Computed values

[vdW-DF-cx] 3R-CuInO2: cell volume (hexagonal axes) = 164.8 Å³, number of atoms in the cell = 12
[PBEsol+D3] ordered AgInSe1.5Te0.5 (C2, monoclinic): unit cell volume (16 atoms) = 452.7 Å³
[BEEF-vdW] GdScO3 (Pnma): unit-cell volume (Z = 4) = 258.2 Å³
[DFT-PBEsol] ordered MgS0.625Se0.25Te0.125 (P3m1, trigonal): cell volume V = 393.6 Å³, number of atoms in the cell = 16
[DFT-PBE] fluorite-type Al2Cu: unit cell volume = 193.7 Å³, number of atoms in the cell = 12
[DFT-PBEsol] BaAg2VSe3S (P1, triclinic): unit cell volume (8 atoms) = 195.5 Å³
[DFT-r2SCAN] K2BiNbO6 (R-3, rhombohedral): volume of the unit cell (hexagonal axes) = 967.2 Å³, number of formula units Z = 6, volume per atom = 16.12 Å³
[DFT-r2SCAN] CsCo2H4 (F-43m, cubic): unit cell volume = 459.5 Å³, number of formula units Z = 4, volume per atom = 16.41 Å³
[rev-vdW-DF2] SeO2 (Pmc21) (remark: doubtful: it relaxed to a cell whose proportions differ from the given one's by over 8%): unit-cell volume (Z = 4) = 170.8 Å³
[r2SCAN-L] AgAuZnSiSe4 (I-4, tetragonal): conventional cell volume (16 atoms) = 389.5 Å³, volume per atom = 24.34 Å³
[DFT-HSE06] Na2CrOCl5 (Cm, monoclinic): unit-cell volume = 473.8 Å³, number of atoms in the cell = 18
[DFT-r2SCAN] MgZrSn (P4/nmm, tetragonal): volume of the unit cell (Z = 2) = 133.2 Å³, volume per atom = 22.20 Å³
[MACE-MPA-0+D3(BJ) (machine-learned potential)] KLaZrSnO6 (P-42c, tetragonal): cell volume V (20 atoms) = 273.9 Å³, volume per atom = 13.70 Å³
[r2SCAN+rVV10] AgMnTe2 (P21/m): volume of the conventional unit cell (8 atoms) = 208.2 Å³
[rev-vdW-DF2] TaNb2WO8 (Imm2, orthorhombic): unit-cell volume = 291.4 Å³, number of formula units Z = 2
[r2SCAN+rVV10] C18H20N2Se2 (P-1, triclinic): unit cell volume = 401.5 Å³, number of atoms in the cell = 42, volume per atom = 9.560 Å³
[DFT (LDA)] Cu2NiSiSe2Te2 (C2, monoclinic): cell volume V = 346.8 Å³, number of atoms in the cell = 16, volume per atom = 21.67 Å³
[DFT (LDA)] Cs2TlFeF6 (Fm-3m): cell volume (40 atoms) = 721.2 Å³
[PET-OMAD-S (machine-learned potential)] ordered Rb0.75K0.25F (Pm-3m, cubic): unit cell volume = 171.1 Å³, number of atoms in the cell = 8, volume per atom = 21.38 Å³
[DFT-r2SCAN] PtCoAl (P6_3/mmc, hexagonal) (remark: doubtful): unit cell volume (6 atoms) = 78.88 Å³
[PET-OMat-S (machine-learned potential)] hexagonal GaP: unit cell volume (Z = 2) = 83.62 Å³, volume per atom = 20.90 Å³
[DFT-r2SCAN] ordered Sn0.5Ge0.5 (P6_3/mmc, hexagonal): volume of the conventional unit cell (4 atoms) = 96.52 Å³
[PBE+U] Gd5Ru3Ga2 (I2_13, cubic): unit-cell volume (Z = 4) = 914.8 Å³
[DFT-PBEsol] Cs2NaRhCl6 (P-3m1, trigonal): unit cell volume (Z = 1) = 294.4 Å³